Q: What does a learned potential, harmonic, on a structure that the potential relaxed and DFT didn't give for SrO₂ (strontium dioxide) in I4/mmm, No. 139?
A: The first phononic band gap edge ratio from a machine-learned interatomic potential (upper/lower, 1 when there is no gap) is 2.26, the E_ZP (ML potential) is 50.3 meV per atom and the S_vib (298 K, MLIP) is 80.7 J/(mol K).
Experiment gives it a standard entropy of 62 J/(mol K) (298 K).

Task: estimate the r²SCAN result for Ce₂In in P6₃/mmc, No. 194.
Answer: energy above hull (E_hull) 0.0 meV per atom, cohesive energy 3.87 eV/atom, density of states at the Fermi level 0.74 per eV per atom, bare electronic specific heat coefficient γ 5.25 mJ/(mol K²) and crystallographic density D_x 7.20 g/cm^3